Q: What does optB88-vdW give for CaF2-type CoSi₂ (uniaxial [001] strain of -2%)?
A: The calculated electronic band gap is 0.00 eV.

Task: estimate the HSE result for RbMgScF₆ in F4̄3m.
Answer: calculated electronic band gap 9.23 eV